DFT-r2SCAN gives CdO [P6₃mc] a unit cell volume (Z = 4) of 132.1 Å³ and a volume per atom of 16.52 Å³.
DFT-PBEsol predicts that cubic CaTiO₃ has a cell volume V of 56.67 Å³, a number of formula units Z of 1 and a volume per atom of 11.33 Å³.
r²SCAN+rVV10 gives C₈H₈N₂OS [P-1] a unit cell volume (40 atoms) of 373.6 Å³.
BEEF-vdW gives La₂Zn₂AlIn [Cm] a unit cell volume (12 atoms) of 298.6 Å³.